Q: What does r²SCAN give for Cu₂Al₂Te₃S (C2)?
A: The highest principal lattice thermal conductivity (LTC) at 300 K from an r2SCAN phonon BTE calculation is 7.64 W m-1 K-1.

Task: estimate the HSE result for the C_O defect in monoclinic HfO₂ (P2₁/c) (remark: the host may rearrange around C_O(+6); C_O(+6) may not be converged; shallow levels aren't counted).
Answer: max. stable charge state 6 e

Task: estimate the r2SCAN+rVV10 result for the interface between Pb (111) and ZrSiO₄ (100) (remark: this method failed a lab check: a work of adhesion's change between two substrates).
Answer: ideal work of separation 0.45 J/m2, effective work of adhesion min(W_sep, 2γ_metal) 0.45 J/m2 and Young contact angle θ_Y 92 degrees

Task: estimate the r2SCAN+rVV10 result for FrInS₂ (C2/c).
Answer: formation energy from the elements -1.17 eV/atom

Q: What does r²SCAN give for Sr₂AuSn (P4/mmm) (remark: metallic, and in good metals electrons carry most of the heat)?
A: The Pugh ratio (K/G) is 1.72, the longitudinal speed of sound is 3.23 km s⁻¹, the S-wave velocity V_S is 1.85 km s⁻¹, the Debye-averaged speed of sound is 2.05 km s⁻¹, the θ_Debye is 196 K and the minimum phonon thermal conductivity is 0.40 W m-1 K-1.

Q: What does PBE0 give for C₈H₁₀O₄ (P2₁)?
A: The calculated E_g^dir is 7.470 eV.

Task: estimate the r2SCAN with HSE06 band edges result for the Baᵢ defect in Ba₂Nb₂O₇ (Cmc2₁).
Answer: (2+/+) CTL above the VBM 3.84 eV

Task: estimate the r2SCAN+U result for Sr₃BiMnO₆ (P2₁/c).
Answer: number of 2p electrons per oxygen atom in filled states 5.2 and occupied O 2p band center relative to the valence band maximum -2.73 eV

Task: estimate the SevenNet-0+D3(BJ) (machine-learned potential) result for S substituting for I in BeZnI4 (C2) (1 in 24) (remark: doubtful: it relaxed to a cell whose proportions differ from the given one's by over 8%).
Answer: ΔE_sub 1.16 eV

Q: What does r²SCAN give for CaAu (Cmcm)?
A: The interband ε_2 at 0.5 eV is 27, the interband ε_2 at 0.75 eV is 36, the interband ε_2 at 1 eV is 28, the interband ε_2 at 1.25 eV is 18, the interband ε_2 at 1.5 eV is 12 and the interband ε_2 at 2 eV is 6.0.

Q: What does r2SCAN+rVV10 give for MnCl3 (R-3)?
A: The crystallographic density D_x is 2.961 g cm⁻³, the mean nearest-neighbor separation is 2.376 angstrom, the cell length a is 6.069 angstrom, the lattice parameter c is 17.01 angstrom and the average of the 6 shortest interatomic distances from the Mn site is 2.377 angstrom.

Q: What does r2SCAN+D3(BJ) give for C₆N₆O₃ (P6₃/m) (at 4 GPa)?
A: The calculated E_g^dir is 2.194 eV.

Q: What does optB88-vdW give for GeIBr₂ (C2/m) (at 2 GPa)?
A: The calculated E_g^dir is 1.714 eV.

Task: estimate the r2SCAN+rVV10 result for RbNaMoS₄ (P2₁/m).
Answer: Mo–S nearest-neighbor distance 2.17 angstrom, Na–S nearest-neighbor distance 2.88 angstrom and Rb–S nearest-neighbor distance 3.28 angstrom

Q: What does HSE give for Cs2KFeCl6 (Fm-3m)?
A: The calculated bandgap energy is 3.34 eV.

Q: What does HSE give for TiW₂RuN₂ (Imm2)?
A: The formation energy from the elements is -0.44 eV/atom.

Task: estimate the HSE result for Cs₂K₂Cd₃O₅ (P-1).
Answer: calculated lowest direct bandgap 2.60 eV and calculated band gap with SOC 2.60 eV

Q: What does r²SCAN give for L11 PtCu (R-3m)?
A: The mean density of states in a window of roughly ±0.2 eV centred on E_F is 0.390 states/eV per atom, the ⟨v_F⟩ is 8.021 10⁵ m/s, the isotropically averaged Drude plasma energy is 7.143 eV, the intraband plasma frequency ω_p (E ∥ ab) is 7.981 eV, the unscreened plasma frequency along c is 5.070 eV and the bulk resistivity × MFP, directional mean is 8.351 10⁻¹⁶ Ω m².

Task: estimate the r²SCAN result for YNbNi (Pmmn).
Answer: interband ε_2 at 3 eV 17 and interband ε_2 at 5 eV 7.5

Task: estimate the r2SCAN+rVV10 result for As₁₅Se₅₁Te₃₄ glass (remark: a learned potential made the glass; this method failed its lab check; its conductivities tend to be low).
Answer: k_AF (T = 300 K) 0.139 W m-1 K-1 and thermal diffusivity a (T = 300 K) 0.112 mm²/s

Q: What does GGA-PBEsol give for the (100) surface of UBiTe (P4/nmm) (6.5 Å film)?
A: The mean nearest-neighbor separation is 3.086 angstrom, the vertical distance between the film's topmost and bottommost nuclei is 4.728 angstrom and the shortest interatomic contact is 2.966 angstrom.

Q: What does r²SCAN give for the 121Sb Mössbauer spectrum of FePd6Sb (P4/mmm)?
A: The antimony isomer shift referenced to InSb is 0.63 mm/s, the electric quadrupole interaction parameter eQV_zz for antimony is -0.65 mm/s, the EFG V_zz (Sb) is 1.48 ×10²¹ V/m² and the Sb-site field-gradient asymmetry parameter is 0.00.

Q: What does r2SCAN+rVV10 give for C₉H₁₇CoN₆ (P-1)?
A: The electron density-of-states effective mass is 7.9 m_e, the effective density of states at the conduction band edge at 300 K is 5.5e+20 cm⁻³, the spacing of the two lowest CBs is 0.01 eV, the m_h* is 6.7 m_e, the m_dh* is 9.1 m_e and the effective density of states for holes at T = 300 K is 6.9e+20 cm⁻³.

Q: What does r2SCAN+rVV10 with HSE06 band edges give for F on Te's site in AuAlTe2 (P42/m) (in the growth that favours it most)?
A: The formation energy ΔE_f with the Fermi level at the center of the bandgap is 1.52 eV.